DFT results

Formula  Space group  Functional  Result  measured
MnNi$_{3}$Pt$_{4}$  Pmma, #51  DFT-r2SCAN  energy above the hull (EAH) 49 meV per atom; cohesive energy E$_{c}$ 5.24 eV/atom; N(E$_{F}$) 0.80 per eV per atom; bare Sommerfeld coefficient 15.04 mJ/(mol K²); theoretical density 15.51 g cm⁻³; formation energy with SOC -0.242 eV/atom  -
Au$_{31}$Mn$_{9}$  P4/m, #83  DFT-r2SCAN  energy above the hull (EAH) 6 meV per atom; cohesive energy E$_{c}$ 3.59 eV/atom; N(E$_{F}$) 0.31 per eV per atom; bare Sommerfeld coefficient 28.8 mJ/(mol K²); theoretical density 16.11 g cm⁻³; formation energy with SOC -0.222 eV/atom  -
La$_{2}$Pd$_{4}$ScSi$_{3}$  P$\bar{4}$m2, #115  DFT-r2SCAN  energy above the hull (EAH) 41 meV per atom; cohesive energy E$_{c}$ 5.17 eV/atom; N(E$_{F}$) 0.73 per eV per atom; bare Sommerfeld coefficient 17.1 mJ/(mol K²); theoretical density 7.17 g cm⁻³  -
Ti2VPtN  P4/mmm  DFT-r2SCAN  energy above the hull (EAH) 0.0 meV per atom; cohesive energy E$_{c}$ 6.15 eV/atom; N(E$_{F}$) 0.29 per eV per atom; bare Sommerfeld coefficient 3.45 mJ/(mol K²); theoretical density 8.96 g cm⁻³; formation energy with SOC -1.248 eV/atom  -
MgOSc$_{3}$  Pm, #6  DFT-r2SCAN  energy above the hull (EAH) 80 meV per atom; cohesive energy E$_{c}$ 4.57 eV/atom; N(E$_{F}$) 0.76 per eV per atom; bare Sommerfeld coefficient 8.95 mJ/(mol K²); theoretical density 2.92 g cm⁻³  -
MnNa$_{2}$S$_{4}$Ti  P2/m, #10  DFT-r2SCAN  energy above the hull (EAH) 8 meV per atom; cohesive energy E$_{c}$ 4.14 eV/atom; N(E$_{F}$) 0.17 per eV per atom; bare Sommerfeld coefficient 3.28 mJ/(mol K²); theoretical density 3.06 g cm⁻³  -
Cu$_{3}$Te$_{2}$  P4mm, #99  DFT-r2SCAN  energy above the hull (EAH) 39 meV per atom; cohesive energy E$_{c}$ 3.29 eV/atom; N(E$_{F}$) 0.37 per eV per atom; bare Sommerfeld coefficient 4.30 mJ/(mol K²); theoretical density 7.55 g cm⁻³; formation energy with SOC -0.042 eV/atom  -
GaIr$_{2}$Mn  P4/mmm, #123  DFT-r2SCAN  energy above the hull (EAH) 32 meV per atom; cohesive energy E$_{c}$ 5.55 eV/atom; N(E$_{F}$) 0.43 per eV per atom; bare Sommerfeld coefficient 4.04 mJ/(mol K²); theoretical density 15.19 g cm⁻³; formation energy with SOC -0.447 eV/atom  -
InIr$_{2}$SiSr$_{2}$  P4mm, #99  DFT-r2SCAN  energy above the hull (EAH) 71 meV per atom; cohesive energy E$_{c}$ 4.76 eV/atom; N(E$_{F}$) 0.46 per eV per atom; bare Sommerfeld coefficient 6.42 mJ/(mol K²); theoretical density 7.99 g cm⁻³; formation energy with SOC -0.595 eV/atom  -
telluropalladinite (Pd$_{9}$Te$_{4}$)  -  DFT-r2SCAN  energy above the hull (EAH) 7 meV per atom; cohesive energy E$_{c}$ 3.85 eV/atom; N(E$_{F}$) 0.36 per eV per atom; bare Sommerfeld coefficient 11.0 mJ/(mol K²); theoretical density 10.29 g cm⁻³; formation energy with SOC -0.303 eV/atom  density 10.64 g/cm³ (telluropalladinite, calculated from cell, X-ray)
Ti9Mn2Ru18B8  P4/mbm  DFT-r2SCAN  energy above the hull (EAH) 1 meV per atom; cohesive energy E$_{c}$ 6.35 eV/atom; N(E$_{F}$) 0.38 per eV per atom; bare Sommerfeld coefficient 32.9 mJ/(mol K²); theoretical density 8.86 g cm⁻³  -
CoLa$_{3}$Sn  P$\bar{1}$, #2  DFT-r2SCAN  energy above the hull (EAH) 67 meV per atom; cohesive energy E$_{c}$ 4.38 eV/atom; N(E$_{F}$) 0.81 per eV per atom; bare Sommerfeld coefficient 9.50 mJ/(mol K²); theoretical density 6.82 g cm⁻³; formation energy with SOC -0.423 eV/atom  -
ScFeIn5  P4/mmm  DFT-r2SCAN  energy above the hull (EAH) 43 meV per atom; cohesive energy E$_{c}$ 3.15 eV/atom; N(E$_{F}$) 0.32 per eV per atom; bare Sommerfeld coefficient 5.25 mJ/(mol K²); theoretical density 7.36 g cm⁻³  -
Bi2O2(BO3)  Cmc21  DFT-r2SCAN  energy above the hull (EAH) 77 meV per atom; cohesive energy E$_{c}$ 4.70 eV/atom; N(E$_{F}$) 0.28 per eV per atom; bare Sommerfeld coefficient 5.28 mJ/(mol K²); theoretical density 8.25 g cm⁻³; formation energy with SOC -1.451 eV/atom  -
AgGaMg  I4mm, #107  DFT-r2SCAN  energy above the hull (EAH) 59 meV per atom; cohesive energy E$_{c}$ 2.57 eV/atom; N(E$_{F}$) 0.27 per eV per atom; bare Sommerfeld coefficient 1.92 mJ/(mol K²); theoretical density 6.30 g cm⁻³  -
Bi$_{2}$Ga$_{2}$Sc$_{5}$  Cmce, #64  DFT-r2SCAN  energy above the hull (EAH) 0.0 meV per atom; cohesive energy E$_{c}$ 4.15 eV/atom; N(E$_{F}$) 0.35 per eV per atom; bare Sommerfeld coefficient 7.56 mJ/(mol K²); theoretical density 6.28 g cm⁻³; formation energy with SOC -0.756 eV/atom  -
Ta2Cr  Cmcm  DFT-r2SCAN  energy above the hull (EAH) 93 meV per atom; cohesive energy E$_{c}$ 6.38 eV/atom; N(E$_{F}$) 0.89 per eV per atom; bare Sommerfeld coefficient 6.27 mJ/(mol K²); theoretical density 14.47 g cm⁻³; formation energy with SOC 0.077 eV/atom  -
Al$_{2}$FePd$_{5}$  Pbam, #55  DFT-r2SCAN  energy above the hull (EAH) 46 meV per atom; cohesive energy E$_{c}$ 4.65 eV/atom; N(E$_{F}$) 0.36 per eV per atom; bare Sommerfeld coefficient 6.80 mJ/(mol K²); theoretical density 9.34 g cm⁻³  -
Zr2Fe3Ni  P63/mmc  DFT-r2SCAN  energy above the hull (EAH) 61 meV per atom; cohesive energy E$_{c}$ 5.20 eV/atom; N(E$_{F}$) 0.61 per eV per atom; bare Sommerfeld coefficient 8.58 mJ/(mol K²); theoretical density 7.77 g cm⁻³  -
Ag$_{5}$Pd$_{2}$  C2/c, #15  DFT-r2SCAN  energy above the hull (EAH) 13 meV per atom; cohesive energy E$_{c}$ 3.28 eV/atom; N(E$_{F}$) 0.27 per eV per atom; bare Sommerfeld coefficient 4.41 mJ/(mol K²); theoretical density 10.79 g cm⁻³  -
Cu$_{2}$In$_{2}$NiPdTi$_{2}$  P$\bar{4}$m2, #115  DFT-r2SCAN  energy above the hull (EAH) 26 meV per atom; cohesive energy E$_{c}$ 4.18 eV/atom; N(E$_{F}$) 0.46 per eV per atom; bare Sommerfeld coefficient 8.72 mJ/(mol K²); theoretical density 8.52 g cm⁻³  -
Ag$_{3}$Ca$_{10}$Sr  Fm$\bar{3}$m, #225  DFT-r2SCAN  energy above the hull (EAH) 46 meV per atom; cohesive energy E$_{c}$ 2.34 eV/atom; N(E$_{F}$) 0.84 per eV per atom; bare Sommerfeld coefficient 27.6 mJ/(mol K²); theoretical density 2.56 g cm⁻³  -
AgAuS$_{2}$Te$_{2}$  P2/c, #13  r2SCAN+rVV10  energy above the hull (EAH) 64 meV per atom; cohesive energy E$_{c}$ 3.05 eV/atom; N(E$_{F}$) 0.04 per eV per atom; bare Sommerfeld coefficient 0.54 mJ/(mol K²); theoretical density 7.09 g cm⁻³; formation energy with SOC -0.030 eV/atom  -
Ca$_{2}$InPt  P4/mmm, #123  DFT-r2SCAN  energy above the hull (EAH) 81 meV per atom; cohesive energy E$_{c}$ 3.80 eV/atom; N(E$_{F}$) 0.46 per eV per atom; bare Sommerfeld coefficient 4.32 mJ/(mol K²); theoretical density 6.62 g cm⁻³; formation energy with SOC -0.713 eV/atom  -
CrSi$_{4}$Ta  C2/m, #12  DFT-r2SCAN  energy above the hull (EAH) 102 meV per atom; cohesive energy E$_{c}$ 5.28 eV/atom; N(E$_{F}$) 0.31 per eV per atom; bare Sommerfeld coefficient 4.44 mJ/(mol K²); theoretical density 7.28 g cm⁻³; formation energy with SOC -0.261 eV/atom  -
In$_{2}$Pt$_{2}$Zn  Immm, #71  DFT-r2SCAN  energy above the hull (EAH) 60 meV per atom; cohesive energy E$_{c}$ 4.08 eV/atom; N(E$_{F}$) 0.30 per eV per atom; bare Sommerfeld coefficient 3.60 mJ/(mol K²); theoretical density 12.46 g cm⁻³; formation energy with SOC -0.531 eV/atom  -
BaSrZnGe  F-43m  DFT-r2SCAN  energy above the hull (EAH) 128 meV per atom; cohesive energy E$_{c}$ 2.73 eV/atom; N(E$_{F}$) 0.06 per eV per atom; bare Sommerfeld coefficient 0.56 mJ/(mol K²); theoretical density 4.88 g cm⁻³  -
CuGa$_{3}$Ni$_{12}$  P4/mmm, #123  DFT-r2SCAN  energy above the hull (EAH) 20 meV per atom; cohesive energy E$_{c}$ 4.45 eV/atom; N(E$_{F}$) 0.64 per eV per atom; bare Sommerfeld coefficient 24.0 mJ/(mol K²); theoretical density 9.23 g cm⁻³  -
Ge$_{2}$LaPdSr  C2/m, #12  DFT-r2SCAN  energy above the hull (EAH) 20 meV per atom; cohesive energy E$_{c}$ 4.40 eV/atom; N(E$_{F}$) 0.54 per eV per atom; bare Sommerfeld coefficient 6.35 mJ/(mol K²); theoretical density 6.37 g cm⁻³  -
LiHg2CdF8  P-1  DFT-r2SCAN  energy above the hull (EAH) 55 meV per atom; cohesive energy E$_{c}$ 2.81 eV/atom; N(E$_{F}$) 0.34 per eV per atom; bare Sommerfeld coefficient 9.7 mJ/(mol K²); theoretical density 7.04 g cm⁻³; formation energy with SOC -1.928 eV/atom  -
AsPtTe$_{2}$Y$_{4}$  P2/m, #10  r2SCAN+rVV10  energy above the hull (EAH) 64 meV per atom; cohesive energy E$_{c}$ 5.51 eV/atom; N(E$_{F}$) 0.58 per eV per atom; bare Sommerfeld coefficient 10.96 mJ/(mol K²); theoretical density 6.80 g cm⁻³; formation energy with SOC -1.565 eV/atom  -
Co$_{2}$Sn$_{2}$Y  P2$_{1}$/m, #11  DFT-r2SCAN  energy above the hull (EAH) 161 meV per atom; cohesive energy E$_{c}$ 4.24 eV/atom; N(E$_{F}$) 0.49 per eV per atom; bare Sommerfeld coefficient 5.80 mJ/(mol K²); theoretical density 7.64 g cm⁻³; formation energy with SOC -0.222 eV/atom  -